DFT results

With BEEF-vdW, we obtain for ScInGa2N4 in P3m1 a volume per atom of 13.7 Å³ per atom.

Calculations on cubic LaPd3(100) on top of cubic KBr(100) with r2SCAN+rVV10 yield a minimum atom–atom distance between film and substrate of 2.81 Å.

With r2SCAN+rVV10, we obtain for Rb6BrCl2F3 in #12 an average Bader charge of Rb of 0.86 e, an average Bader charge of Br of -0.81 e, an average Bader charge of Cl of -0.84 e and an average Bader charge of F of -0.89 e.

With HSE06, we obtain for YbSe2 in #129 a computed band gap Eg of 0.00 eV.

Calculations on In3AsS6 in #2 with r2SCAN+rVV10 yield a volume per atom of 22.1 Å³ per atom.

Calculations on Zn2AuAg6 in #12 with r2SCAN yield a 450 nm reflectance of 72 %, a 550 nm reflectance of 86 %, a 633 nm reflectance of 89 % and a 650 nm reflectance of 89 %.

Calculations on RuLi3O4 in #13 with HSE06 yield a computed band gap Eg of 2.82 eV.

Calculations on CrInO4 in #63 with r2SCAN+U yield an rms vibrational amplitude of O in the a direction at 298 K of 0.096 Å, an rms vibrational amplitude of O in the b direction at 298 K of 0.102 Å and an rms displacement of O along c at 298 K of 0.089 Å.

With r2SCAN, we obtain for GaIn2Ag in #123 (remark: metallic, and in good metals electrons carry most of the heat) a Pugh ratio (K/G) of 4.32, a longitudinal sound velocity of 3.08 km/s, a transverse sound velocity of 1.30 km/s, a mean sound velocity vm of 1.47 km/s, a TD of 158 K and a κph,min of 0.41 W/(m K).

With r2SCAN, we obtain for Ag13Zn2 in P-1 a H2O adsorption energy (r2SCAN) of -0.47 eV, a NH3 adsorption energy (r2SCAN) of -0.68 eV and a ΔEad(H2O) − ΔEad(NH3) from DFT with r²SCAN of 0.204 eV.

Calculations on Al substituting for Si (site 1 of 6) in PdNi2Si3 in P4mm (1 in 24) with PBEsol yield an energy of substitution of -0.61 eV.

Calculations on BaSb3O6 in R-3 with r2SCAN (remark: only rough, in a semimetal) yield a second-highest principal plasma energy divided by the highest of 0.55.

With r2SCAN, we obtain for Sn4Ir2Ni in #166 a density of states at the Fermi level with spin-orbit coupling of 0.43 per eV per atom.

With r2SCAN+rVV10, we obtain for PaNdSr2S6 in #14 (remark: 4f levels left out) a ΔE_hull of 0.0 meV/atom, a crystal density of 4.62 g/cm³ and a spin-orbit-corrected formation energy per atom of -2.218 eV atom⁻¹.

With r2SCAN, we obtain for Na3Cd2RuO6 in C2/m a computed smallest direct gap of 1.37 eV.

With r2SCAN, we obtain for Mg2GeSe4 in Pnma a maximum phonon wavenumber of 323 1/cm, a frequency of the highest longitudinal optical (LO) mode at the Γ point of 320 1/cm, a first moment of the normalized phonon density of states of 169 1/cm, a Debye temperature from the mean lattice vibrational frequency of 323 K, a largest phonon band gap of 0 1/cm and a phonon zero-point energy EZP of 31.3 meV/atom.

With r2SCAN+D3(BJ), we obtain for Al2Ge4O11 in #2 a static k value of 5.8.

With r2SCAN with HSE06 band edges, we obtain for N on O's site in Bi2S6O21 in P-1 (site 2i at 0.26 0.72 0.44, in the growth that favours it most) a formation energy (charge +1, Fermi level at VBM) of 2.39 eV, a formation energy (charge 0, Fermi level at VBM) of 3.15 eV and a formation energy (charge -1, Fermi level at VBM) of 5.23 eV.

With r2SCAN shifted to the HSE06 gap, we obtain for TlP3O9 in #9 a real part of the refractive index at 589 nm with the electric field 62° off the a axis of 1.66, a real part of the refractive index for E ∥ b at 589 nm of 1.67 and a principal refractive index at 589 nm (axis inclined 23° to c) of 1.68.

Calculations on the N(Te) defect in Cd3Te2Se in #9 (crystallographic site 4a located at 0.38, 0.25, 0.64) with HSE06 yield a (0/−1) CTL above the VBM of 0.05 eV and a (0/−1) CTL below the CBM of 1.42 eV.

Calculations on ZrTe2Br5 in #12 with r2SCAN+rVV10 shifted to the HSE06 gap yield a real part of the refractive index for E ∥ b at 589 nm of 1.76, a real part of the refractive index at 589 nm with the electric field 6° off the a axis of 1.70 and an index of refraction at 589 nm almost perpendicular to the ab-plane of 2.46.

With r2SCAN, we obtain for InZn5Y2 in #63 a lightness (L*) of 77, a CIE a* of 1, a b* coordinate in CIELAB colour space of 4 and a CIELAB chroma C* of 4.

Calculations on ZnPd2La2 in #127 with r2SCAN yield an absorptive part of the interband relative permittivity at 0.5 eV of 70, an absorptive part of the interband relative permittivity at 0.75 eV of 50, an absorptive part of the interband relative permittivity at 1 eV of 46, an absorptive part of the interband relative permittivity at 1.25 eV of 28, an absorptive part of the interband relative permittivity at 1.5 eV of 20 and an absorptive part of the interband relative permittivity at 2 eV of 13.

With r2SCAN+rVV10 with HSE06 band edges, we obtain for P63/mmc Ti2AlC(0001) on Pmn21 Cu2HgSiS4(010) (remark: this method failed a lab check: a barrier's change between two metals on one substrate) an n-type Schottky barrier height of 0.594 eV and a p-type Schottky barrier height of 1.05 eV.

Measurements on CrCl3 (C2/m) find a formation enthalpy of -570.3 kJ/mol (monoclinic, 298 K). Calculations on CrCl3 in #12 with revPBE (remark: it relaxed far from the starting structure) yield a heat of formation of -1.12 eV atom⁻¹.

With r2SCAN+U+rVV10, we obtain for Fe2TlK3Cl9 in #8 a hole eff. mass (22° from [101]) of 8.5 m₀, a hole eff. mass (8° from [10−1]) of 24 m₀ and an effective hole mass parallel to b of 27 m₀.

Calculations on a random alloy of Ni2Si0.75Ge0.25O4 in Fd-3m with r2SCAN+U yield a mean separation between nearest-neighbor silicon and oxygen atoms of 1.66 Å and a mean separation between nearest-neighbor germanium and oxygen atoms of 1.77 Å.

With r2SCAN, we obtain for Cu4SrAs2(10-14) in #166 (top layer Cu, then Cu and SrAs2) a direction-averaged surface stress (tensile positive) of 0.5 N/m.

With r2SCAN, we obtain for Al4B6O15 in R3 a one-dimensional rms displacement of Al atoms at 0 K of 0.042 Å, a one-dimensional rms displacement of B atoms at 0 K of 0.051 Å and a one-dimensional rms displacement of O atoms at 0 K of 0.051 Å.

With r2SCAN+rVV10, we obtain for WSe4At in #2 an EFG Vzz (W) of -9.74 ×10²¹ V/m², a W quadrupolar asymmetry parameter ηQ of 0.90, an EFG Vzz (At) of 110 ×10²¹ V/m² and an At quadrupolar asymmetry parameter ηQ of 0.48.

Calculations on Co2Gd2I in #187 with r2SCAN yield a Co–Co nearest-neighbor distance of 2.31 Å, a Gd–Co nearest-neighbor distance of 2.94 Å and a Gd–I nearest-neighbor distance of 3.39 Å.

With HSE06, we obtain for VGa3O7 in #160 ((11-20) plane strained biaxially by +2%, remaining dimensions unchanged) a computed band gap Eg of 4.95 eV.